Task: estimate the r²SCAN result for trigonal LiTaWO6 (P312).
Answer: magnetic moment 0.00 μB per formula unit

Task: estimate the PBEsol result for hexagonal IrCo3 (P-6m2).
Answer: magnetic moment per formula unit 0.00 μB

Q: What does r²SCAN give for Ba2Os2Ir2B (Imm2)?
A: The net magnetic moment is 0.00 μB per formula unit.

Q: What does r²SCAN give for trigonal NaSc2Ti2O4 (P-3m1)?
A: The magnetic moment is 0.00 μB per formula unit.

Task: estimate the r²SCAN result for Ni7Zn (Fm-3m).
Answer: total spin moment 4.35 μB/formula unit

Q: What does r2SCAN+rVV10 give for orthorhombic Cs4FeS5 (Cmmm)?
A: The total magnetic moment is 0.00 μB per formula unit.

Q: What does r²SCAN give for trigonal KIr2O6 (P-31m)?
A: The net moment is 0.00 μB/formula unit.

Q: What does LDA give for orthorhombic CrSbS3 (Pnma)?
A: The magnetic moment is 3.0 μB per formula unit.

Q: What does r²SCAN give for trigonal PdCuSn2 (P-3m1)?
A: The total magnetic moment per formula unit is 0.00 μB.

Task: estimate the r²SCAN result for hexagonal CaRhB (P63/mmc).
Answer: net moment 0.00 μB per formula unit

Task: estimate the r2SCAN+rVV10 result for tetragonal LiTl2TaTe4 (I-42m).
Answer: net moment 0.00 μB per formula unit

Task: estimate the r²SCAN result for Cs2Zr9Ru12Al5As2 (P-4m2).
Answer: total magnetic moment per formula unit 0.00 μB

Q: What does r²SCAN give for cubic Ti6NiPd (F4132) (remark: the magnetic order is undecided)?
A: The total magnetic moment per formula unit is 0.01 μB.

Q: What does r²SCAN give for trigonal Ca3Zn2S5 (P3m1)?
A: The net magnetic moment is 0.00 μB per formula unit.

Task: estimate the r²SCAN result for CuFe2AuTe4 (I-42m).
Answer: net moment 0.00 μB per formula unit

Task: estimate the LDA result for orthorhombic Sc2CoPt3Ag2 (Fmmm) (remark: another spin order may be lower).
Answer: magnetic moment 0.56 μB per formula unit

Q: What does r²SCAN give for monoclinic La8IrPt2 (C2/m)?
A: The magnetic moment is 1.03 μB per formula unit.

Q: What does r²SCAN give for orthorhombic Ra2Pt2Ag (Immm)?
A: The magnetic moment is 0.00 μB per formula unit.

Task: estimate the r2SCAN+rVV10 result for hexagonal Ca3(BO3)P (P63/mmc).
Answer: total magnetic moment 0.00 μB/formula unit

Task: estimate the r²SCAN result for trigonal Ca2Mg7As3P3 (P31m).
Answer: net magnetic moment 0.00 μB/formula unit

Q: What does r²SCAN give for rhombohedral Co2Ni6Cu2H5 (R-3m) (remark: the magnetic order is undecided)?
A: The total magnetic moment per formula unit is 0.00 μB.

Q: What does r2SCAN+rVV10 give for rhombohedral BaB4O7 (R-3)?
A: The net moment per formula unit is 0.00 μB.

Task: estimate the OFR2 result for tetragonal MgMnNi4Au2N2 (I4/mmm) (remark: not the ground state).
Answer: total magnetic moment per formula unit 3.58 μB

Task: estimate the revTPSS result for tetragonal Mn2AgZn (P4/mmm) (remark: not the ground state).
Answer: total spin moment per formula unit 7.25 μB